Calculated properties

InSiS3 (space group P-31m, no. 162), +0.5% biaxial strain in the (0001) plane; r2SCAN+D3(BJ); frequency of the lowest Γ-point optical mode (negative values denote imaginary frequencies) 57.89 cm⁻¹
InSnGaF6 (space group P3, no. 143); rVV10; frequency of the lowest Γ-point optical mode (negative values denote imaginary frequencies) 59.49 cm⁻¹
MnRhF6 (space group R-3, no. 148); PET-OMat-S (machine-learned potential) (remark: not the ground state); frequency of the lowest Γ-point optical mode (negative values denote imaginary frequencies) 107.8 cm⁻¹
CdAlPSe (space group R3m, no. 160), on the lattice of ZnAlPSe; HSE06; frequency of the lowest Γ-point optical mode (negative values denote imaginary frequencies) 43.93 cm⁻¹